1. CrMnSb₂ [P-3m1]: r²SCAN interband ε2 (0.5 eV) 27, interband ε2 (0.75 eV) 21, interband ε2 (1 eV) 23, interband ε2 (1.25 eV) 21, interband ε2 (1.5 eV) 17, interband ε2 (2 eV) 14
2. Al₂TeSe₄ [I4/m]: HSE06 electronic permittivity 7.91, refractive index 2.81, birefringence 0.631, reflectance below the gap 0.226, electronic polarisability 30.1 Å³ per formula unit